| formula | space group | theory | remark | ratio of bulk modulus to shear modulus | longitudinal elastic wave velocity (v_l) [km s⁻¹] | speed of sound (transverse waves) [km s⁻¹] | mean acoustic wave velocity [km s⁻¹] | Θ_D [K] | minimum lattice thermal conductivity [W/m·K] |
|---|---|---|---|---|---|---|---|---|---|
| SrPd(SeO3)2 | C2/c | DFT-r2SCAN | - | 2.67 | 3.97 | 1.98 | 2.22 | 263 | 0.70 |
| LiYbW2O8 | P2/c | DFT-r2SCAN | - | 2.26 | 4.52 | 2.38 | 2.67 | 347 | 0.99 |
| Ca3Mg4Sn4 intermetallic | Immm | DFT-r2SCAN | metallic, and in good metals electrons carry most of the heat | 1.46 | 4.66 | 2.79 | 3.09 | 309 | 0.64 |
| barium calcium copper oxide (Ba4CaCu3O9) | Pm-3n | DFT-r2SCAN | metallic, and in good metals electrons carry most of the heat | 2.03 | 5.44 | 2.96 | 3.30 | 396 | 1.0 |
| zirconium aluminum nitride (Zr5Al3N) | P6_3/mcm | DFT-r2SCAN | metallic, and in good metals electrons carry most of the heat | 1.57 | 6.34 | 3.72 | 4.12 | 465 | 1.1 |
| TeSe2 | C2 | r2SCAN+rVV10 | - | 1.64 | 2.70 | 1.56 | 1.73 | 168 | 0.34 |
| V3O5F | P21 | r2SCAN+U | - | 2.04 | 8.45 | 4.60 | 5.13 | 704 | 2.1 |
| Cu2AuZn8 intermetallic | Imm2 | DFT-r2SCAN | metallic, and in good metals electrons carry most of the heat | 2.53 | 4.29 | 2.18 | 2.45 | 301 | 0.82 |
| indium hafnium fluoride (InHf3F15) | R-3c | DFT-r2SCAN | - | 1.94 | 5.16 | 2.85 | 3.17 | 410 | 1.1 |
| Hf4C3As | P63/mmc | DFT-r2SCAN | metallic, and in good metals electrons carry most of the heat | 1.38 | 5.82 | 3.53 | 3.90 | 481 | 1.2 |
| bismuth copper oxide (Bi2CuO4) | I4cm | DFT-r2SCAN | - | 1.64 | 3.22 | 1.87 | 2.08 | 248 | 0.62 |
| CoRh2Pt5 intermetallic | Fmmm | DFT-r2SCAN | metallic, and in good metals electrons carry most of the heat | 2.37 | 4.61 | 2.40 | 2.68 | 327 | 0.88 |
| C5H3CdN5O2 | P2_1/c | r2SCAN+rVV10 | - | 3.44 | 3.04 | 1.39 | 1.57 | 207 | 0.64 |
| La3PS2 | Immm | r2SCAN+rVV10 | metallic, and in good metals electrons carry most of the heat | 1.79 | 5.18 | 2.93 | 3.26 | 328 | 0.70 |
| copper gold fluoride (CuAuF5) | P-1 | DFT-r2SCAN | - | 2.34 | 3.22 | 1.68 | 1.88 | 234 | 0.64 |
| V2P4S13 | P-1 | r2SCAN+rVV10 | - | 1.80 | 3.60 | 2.03 | 2.26 | 236 | 0.52 |
| cadmium thorium molybdenum oxide (CdThMo3O12) | P6_3/m | DFT-r2SCAN | - | 1.28 | 3.85 | 2.38 | 2.62 | 312 | 0.77 |
| Ni3S4 | Fd-3m | DFT-r2SCAN | metallic, and in good metals electrons carry most of the heat | 1.98 | 5.93 | 3.26 | 3.63 | 439 | 1.1 |
| ScBe13 intermetallic | Fm-3c | DFT-r2SCAN | metallic, and in good metals electrons carry most of the heat | 0.91 | 11.5 | 7.70 | 8.42 | 1204 | 3.5 |
| V3W3B8 | Pmm2 | DFT-r2SCAN | metallic, and in good metals electrons carry most of the heat | 1.39 | 7.79 | 4.72 | 5.22 | 745 | 2.2 |
| Y2S3 | C2/m | r2SCAN+rVV10 | - | 1.53 | 5.31 | 3.14 | 3.48 | 352 | 0.74 |
| potassium titanium fluoride (K5Ti3F14) | P4/mnc | r2SCAN+U | - | 1.82 | 4.36 | 2.46 | 2.73 | 324 | 0.82 |
| AgGaTeSe | Cc | r2SCAN+rVV10 | - | 3.21 | 3.63 | 1.70 | 1.91 | 190 | 0.43 |
| La2IrAl3 intermetallic | R-3m | DFT-r2SCAN | metallic, and in good metals electrons carry most of the heat | 1.86 | 4.69 | 2.62 | 2.92 | 317 | 0.73 |